Computed values

Compound	Symmetry	Functional	Remark	Result
K2CeU2Se6	C2/m	r2SCAN+rVV10	-	conventional cell volume (Z = 2) 721.4 Å³
wolframite-type indium orthoniobate	-	MS2	-	cell volume V 145.0 Å³; number of atoms in the cell 12
CuAg₃	P4/mmm, #123	PET-OMAD-S (machine-learned potential)	-	unit cell volume (4 atoms) 61.29 Å³
Pd₂MgSi₂	Cmcm, #63	DFT (PBEsol)	-	unit-cell volume 323.1 Å³; number of atoms in the cell 20
KNbO3	Pm-3m	r2SCAN meta-GGA	-	unit cell volume (5 atoms) 63.85 Å³
Ag₅Ti	P4/mmm, #123	HSE06 hybrid DFT	doubtful: a missing or small moment may come from starting with too little spin, or none	unit cell volume 105.1 Å³; number of atoms in the cell 6; volume per atom 17.52 Å³
Zr₃As	I4̄, #82	DFT (PBEsol)	-	unit cell volume (32 atoms) 646.0 Å³
MoWS₄	R3m, #160	GFN1-xTB (tight binding)	doubtful: it relaxed to a cell whose proportions differ from the given one's by over 8%	unit cell volume (hexagonal axes, 18 atoms) 308.7 Å³
gamma-titanium monohydride	P4₂/mmc, #131	WC	-	unit cell volume 38.71 Å³; number of formula units Z 2; volume per atom 9.678 Å³
AuBaSi	P6₃/mmc, #194	DFT (PBE)	-	cell volume 164.9 Å³; number of atoms in the cell 6
OsZr₃	I222, #23	r2SCAN meta-GGA	-	volume of the unit cell (32 atoms) 665.3 Å³
BiSbTe₃	R3m, #160	r2SCAN+D3(BJ)	-	unit-cell volume (hexagonal axes, 15 atoms) 507.3 Å³
Cd₂HgSSe₂	Imm2, #44	PET-OMat-S (machine-learned potential)	-	volume of the conventional unit cell 346.7 Å³; number of atoms in the cell 12
MgIn₂Te₄ (magnesium indium telluride)	I4̄, #82	rev-vdW-DF2	-	unit-cell volume 496.4 Å³; number of formula units Z 2
CdCu₂	P6₃/mmc, #194	PET-OMat-S (machine-learned potential)	-	unit cell volume (24 atoms) 355.5 Å³
Zn₂SiS₄	I4̄, #82	HSE06 hybrid DFT	-	unit-cell volume (Z = 2) 284.6 Å³